First-principles data

We ran r2SCAN+rVV10 on C20H16CoN6O10 (P-1) and found that its mean Bader charge (Co) is 1.43 e, its mean Bader charge (C) is 0.65 e, its mean Bader charge (O) is -1.25 e, its mean Bader charge (N) is -1.31 e and its mean Bader charge (H) is 0.37 e. We ran PBEsol on Al2InP2Sb (Imm2, orthorhombic) and found that its mean electron mass is 0.13 electron masses. When ScMg6Zn6 (Immm) is calculated with r2SCAN, the plasma frequency is 4.80 eV, the rms Fermi velocity is 7.71 ×10⁵ m/s, the resistivity times mean free path is 17.8 ×10⁻¹⁶ Ω m², the lowest plasma frequency is 3.96 eV, the highest plasma frequency is 5.65 eV and the resistivity times mean free path along best axis is 13.3 ×10⁻¹⁶ Ω m². We ran r2SCAN on W3MoO12 (I4mm) (-2% biaxial strain in the (110) plane) (remark: doubtful) and found that its mean electron mass is 0.26 electron masses. We ran r2SCAN on Ni2MoV (P4/mmm, tetragonal) and found that its colour CIELAB (L*) is 82, its colour CIELAB (a*) is 0.00, its colour CIELAB (b*) is 1 and its colour CIELAB (C*) is 1. When Hf5RbN6 (R-3m, rhombohedral) is calculated with r2SCAN, the bulk modulus is 192 GPa. When AuAgCa (Imm2, orthorhombic) is calculated with r2SCAN, the reflectance (450 nm) is 64 %, the reflectance (550 nm) is 70 %, the reflectance (633 nm) is 65 % and the reflectance (650 nm) is 62 %. When the (100) surface of rock-salt NpP (top layer NpP, then NpP) is calculated with r2SCAN, the moment within spheres of topmost atoms (Np) is 3.58 μB.